r2SCAN predicts that Co1 Ir4 Rh4 in I4/mmm, #139 has a conventional cell volume of 245.9 Å³ and a number of atoms in the cell of 18.
PBE predicts that CsAuHg in F-43m has a conventional cell volume of 639.5 Å³, a number of formula units Z of 4 and a volume per atom of 53.29 Å³.
HISS predicts that ordered Ba2Zn0.75Cd0.25 in C2/m, #12 has a unit-cell volume of 1098 Å³, a number of atoms in the cell of 24 and a volume per atom of 45.77 Å³.
PET-MAD-S 1.6+D3(BJ) (machine-learned potential) gives LiAlTe2 in I-42d a unit cell volume of 468.8 Å³ and a number of atoms in the cell of 16.